germanium(II) chloride (No. 62) was studied in HSE06+D3, where its density ρ equals 2.519 g/cc, its mean distance to the closest neighbouring atom equals 2.137 Å, its length of lattice vector a equals 6.826 Å, its b-axis length equals 4.205 Å, its unit cell dimension c equals 13.19 Å and its average distance from Ge to its 2 nearest neighbors equals 2.137 Å.
Y3CuO5 (No. 11) was studied in r2SCAN+rVV10, where its density ρ equals 5.01 g/cc, its E_hull (compound itself excluded from the hull) equals 40 meV per atom and its atomisation energy per atom equals 6.81 eV per atom.
Ba3MoN4 (No. 114) was studied in r2SCAN, where its density ρ equals 5.88 g/cc, its E_hull (compound itself excluded from the hull) equals 138 meV per atom and its atomisation energy per atom equals 4.81 eV per atom.
Fe3NiSi (No. 198) was studied in r2SCAN, where its density ρ equals 7.31 g/cc, its E_hull (compound itself excluded from the hull) equals 4 meV per atom, its atomisation energy per atom equals 4.92 eV per atom and its electronic density of states at the Fermi level N(EF) equals 0.71 per eV per atom.
As measured, PtIn2 (Fm-3m) has a density of 10.94 g/cm³ (damiaoite) and a = 6.366 Å (cubic). Within r2SCAN, fluorite-type PtIn2 is found to have a density ρ of 10.70 g/cc, a mean distance to the closest neighbouring atom of 2.777 Å, a length of lattice vector a of 6.413 Å and an average distance from Pt to its 8 nearest neighbors of 2.777 Å.
Y4AuN3 (No. 166) was studied in PBEsol, where its density ρ equals 7.46 g/cc, its E_hull (compound itself excluded from the hull) equals 96 meV per atom and its electronic density of states at the Fermi level N(EF) equals 0.32 per eV per atom.
CrTi2F9 (No. 5) was studied in r2SCAN+U, where its density ρ equals 2.98 g/cc.
Ti2SeS2 (No. 2) was studied in r2SCAN+rVV10, where its density ρ equals 4.38 g/cc, its E_hull (compound itself excluded from the hull) equals -4 meV per atom, its atomisation energy per atom equals 5.32 eV per atom and its electronic density of states at the Fermi level N(EF) equals 0.48 per eV per atom.
Mn2Co21B6 (No. 225) was studied in r2SCAN, where its density ρ equals 8.31 g/cc.
Within r2SCAN, Y2MgCo2 (Cmmm) is found to have a density ρ of 4.89 g/cc.
Within r2SCAN+U, CrP2O6 (No. 15) (remark: elastically unstable) is found to have a density ρ of 3.24 g/cc.
BaZnSbTe4 (No. 11) was studied in r2SCAN, where its density ρ equals 5.77 g/cc, its E_hull (compound itself excluded from the hull) equals 108 meV per atom, its atomisation energy per atom equals 2.88 eV per atom and its electronic density of states at the Fermi level N(EF) equals 0.15 per eV per atom.